C11H10N2O2 (space group Cc) by r²SCAN+rVV10 => unit-cell volume 933.0 Å³, number of atoms in the cell 100, volume per atom 9.330 Å³
Ni2AuZn3 (space group P4/mmm) by HISS => unit-cell volume 78.47 Å³, number of atoms in the cell 6
SrAlSi (space group I41md) by DFT (PBEsol) => unit-cell volume 283.5 Å³, number of formula units Z 4
Y4Se5S (space group P-1) by DFT (PBEsol) => unit-cell volume 270.9 Å³, number of formula units Z 1